Calculated properties

[r2SCAN+rVV10] GeS2 (P42/nmc), at 600 K: phononic part of the thermal conductivity for heat flow along the crystallographic a axis = 17 W m⁻¹ K⁻¹, lattice contribution to the b-axis thermal conductivity = 17 W m⁻¹ K⁻¹, phonon thermal conductivity parallel to c = 0.64 W m⁻¹ K⁻¹